Simulation summary

wurtzite indium antimonide
functional: HSE06, on the structure from r²SCAN+rVV10, of the electrons alone, at long wavelengths
HSE06 birefringence: 0.060
index of refraction calculated with HSE06: 3.635
experiment: InSb (F-43m): refractive index = 3.96 (298 K)

BaTa2S6 (space group C2/m)
functional: r²SCAN+rVV10
bulk modulus: 43 GPa

MgSc2Ni (space group P4/mmm)
functional: GGA-PBEsol
remark: without LO-TO splitting
highest-frequency Γ mode without LO–TO splitting: 241 cm⁻¹

La2NiInO6 (space group P21/c)
functional: r²SCAN+U
elastic constant C46: 8.0 GPa

CaMg2Y3 (space group P4/mmm)
functional: GGA-PBEsol
N(E) within ~0.2 eV of EF: 1.311 states/eV per atom
G_VRH: 20.15 GPa
Hill Young's modulus EH: 50.58 GPa
elastic modulus C11: 52.21 GPa
elastic modulus C12: 28.56 GPa
elastic modulus C13: 27.51 GPa

AgCuIn2S4 (space group I-4)
functional: r²SCAN
rms vibrational amplitude of silver along a single axis at T = 0 K: 0.054 Å
rms vibrational amplitude of copper along a single axis at T = 0 K: 0.056 Å
rms vibrational amplitude of indium along a single axis at T = 0 K: 0.042 Å
rms vibrational amplitude of sulfur along a single axis at T = 0 K: 0.053 Å

Na4Zn3V3O12Cl (space group R3c)
functional: HSE06
calculated smallest valence-to-conduction band separation at the same k-point: 4.95 eV

Sc2Rh4ZnIn (space group R-3m)
functional: r²SCAN
shortest Sc–Rh distance: 2.63 Å
shortest Rh–Zn distance: 2.68 Å
shortest Rh–In distance: 2.74 Å

Y6MoO12 (space group R-3), Y 3d core electrons, reference: yttrium, in space group 194
functional: r²SCAN
core-electron binding energy (CEBE) measured from the VB top: 154.64 eV
core-level binding energy shift: -1.16 eV
initial-state term of the binding energy shift ΔEB: -3.49 eV
relaxation contribution to the binding energy shift: 2.33 eV

W4Cr9 (space group R-3m), -2.4% biaxial strain in (0001), no Poisson relaxation
functional: MACE-MPA-0 (machine-learned potential)
E(ε) − E(0): 24.31 meV/atom
half-trace of the in-plane stress tensor (compression negative): -13.43 GPa

Ca2AlTiSi2O9F (space group P1)
functional: r²SCAN
Fröhlich polaron constant α of conduction electrons: 8.65
average energy of the polar longitudinal-optic modes: 71 meV

(11-20)-oriented W2ReC3 surface (space group P-62c)
functional: GGA-PBEsol
surface energy: 3.73 J/m2

Na3MnCr3O8 (space group R-3m)
functional: r²SCAN+U
shortest Mn–O distance: 1.92 Å
shortest Cr–O distance: 2.00 Å
shortest Na–O distance: 2.35 Å

oxygen (O) (space group P42/mnm), P = 3 GPa
functional: GW (G0W0 from HSE06)
calculated E_gap: 7.43 eV

K2LiAlP2 (space group Ibam), Ba dopant on a K site
functional: HSE06
remark: further charges may be stable
(+/0) charge transition level above the VBM: 2.33 eV
(+/0) charge transition level below the CBM: 0.31 eV

Fd-3m LiZn(100) on R-3c GaBO3(10-11)
functional: r²SCAN+rVV10 with HSE06 band edges
remark: this method failed a lab check: a barrier's change between two metals on one substrate
barrier height ΦBn: 0.891 eV
barrier height ΦBp: 5.42 eV